First-principles data

1. Ti₄NbRu₅ (space group #123): MACE-MPA-0 (machine-learned potential) cell volume V (10 atoms) 148.5 Å³, volume per atom 14.85 Å³
2. PdAgZnGa (space group F-43m): r2SCAN+SOC volume of the conventional unit cell (16 atoms) 239.4 Å³